formula; space group; case; method; remark; top optical phonon [cm-1]
AlGeNi; F-43m, #216; +1.6% uniaxial strain along [110]; HSEsol; without LO-TO splitting; 303